DFT results

We ran r2SCAN with HSE06 band edges on substitutional potassium on the barium site in barium titanate in C2221, orthorhombic (site 8c at 0.01 0.33 0.1) and found that its no. of unpaired e⁻ (charge +1) is 0.00, its no. of unpaired e⁻ (charge 0) is 1 and its no. of unpaired e⁻ (charge -1) is 0.00.

When substitutional rhodium on the tungsten site in 2H-tungsten diselenide in P63/mmc, hexagonal is calculated with r2SCAN+rVV10 with HSE06 band edges, the no. of unpaired e⁻ (charge +1) is 0.00, the no. of unpaired e⁻ (charge -1) is 0.00 and the no. of unpaired e⁻ (charge -2) is 1.

When the tungsten self-interstitial in La6WO12 in R-3, rhombohedral is calculated with r2SCAN with HSE06 band edges (remark: further charges may be stable), the no. of unpaired e⁻ (charge +6) is 0.00, the no. of unpaired e⁻ (charge +5) is 1, the no. of unpaired e⁻ (charge +4) is 0.00, the no. of unpaired e⁻ (charge +3) is 1, the no. of unpaired e⁻ (charge +2) is 2 and the no. of unpaired e⁻ (charge +1) is 1.

When substitutional chlorine on the sulfur site in sulvanite Cu3VS4 is calculated with r2SCAN with HSE06 band edges, the no. of unpaired e⁻ (charge +1) is 0.00, the no. of unpaired e⁻ (charge 0) is 1 and the no. of unpaired e⁻ (charge -1) is 2.

When the tantalum interstitial in cubic scandium oxide is calculated with r2SCAN with HSE06 band edges, the no. of unpaired e⁻ (charge +5) is 0.00, the no. of unpaired e⁻ (charge +4) is 1, the no. of unpaired e⁻ (charge +3) is 2, the no. of unpaired e⁻ (charge +2) is 3, the no. of unpaired e⁻ (charge +1) is 0.00 and the no. of unpaired e⁻ (charge 0) is 1.

We ran r2SCAN with HSE06 band edges on P on C's site in Al5C3N in P63mc (site 2a at 0 0 0.35) and found that its no. of unpaired e⁻ (charge +1) is 0.00 and its no. of unpaired e⁻ (charge 0) is 1.

When substitutional sulfur on the fluorine site in BiB2O4F in P32, trigonal is calculated with r2SCAN with HSE06 band edges, the no. of unpaired e⁻ (charge +2) is 1, the no. of unpaired e⁻ (charge +1) is 0.00, the no. of unpaired e⁻ (charge 0) is 1 and the no. of unpaired e⁻ (charge -1) is 0.00.

When a silicon vacancy defect in orthorhombic copper zinc silicon sulfide is calculated with r2SCAN with HSE06 band edges (remark: further charges may be stable), the no. of unpaired e⁻ (charge +2) is 0.00, the no. of unpaired e⁻ (charge -1) is 1, the no. of unpaired e⁻ (charge -2) is 2, the no. of unpaired e⁻ (charge -3) is 1 and the no. of unpaired e⁻ (charge -4) is 0.00.

We ran r2SCAN+rVV10 with HSE06 band edges on Eu on Cd's site in Cd4TeSe2S in I-42m and found that its no. of unpaired e⁻ (charge +1) is 6 and its no. of unpaired e⁻ (charge 0) is 7.

When substitutional vanadium on the magnesium site in ordered Mg0.5Zn0.5Se in Cm, monoclinic (site 2a at 0.25 0 0.74) is calculated with r2SCAN+rVV10 with HSE06 band edges, the no. of unpaired e⁻ (charge +1) is 2 and the no. of unpaired e⁻ (charge 0) is 3.

When substitutional nitrogen on the selenium site in Na3SiSe4 in P21/c, monoclinic (site 4e at 0.48 0.15 0.22) is calculated with r2SCAN+rVV10 with HSE06 band edges, the no. of unpaired e⁻ (charge +1) is 0.00, the no. of unpaired e⁻ (charge 0) is 1 and the no. of unpaired e⁻ (charge -1) is 0.00.

We ran r2SCAN with HSE06 band edges on substitutional nitrogen on the oxygen site in Ba2Ti4O9F2 in C2/m, monoclinic (site 4i at 0.35 0 0.44) and found that its no. of unpaired e⁻ (charge +1) is 0.00, its no. of unpaired e⁻ (charge 0) is 1 and its no. of unpaired e⁻ (charge -1) is 0.00.